Simulation summary

Calculations on Bi$_{2}$Po$_{3}$ in R$\bar{3}$m with r²SCAN+rVV10 yield a states at Fermi level with spin-orbit coupling of 0.08 per eV per atom. Calculations on As substituting for Si in chalcopyrite CdP$_{2}$Si with DD-RSH-CAM yield a transition level above valence band (+1/0) of 1.61 eV, a transition level below conduction band (+1/0) of 0.43 eV, a transition level above valence band (0/-1) of 1.85 eV and a transition level below conduction band (0/-1) of 0.19 eV.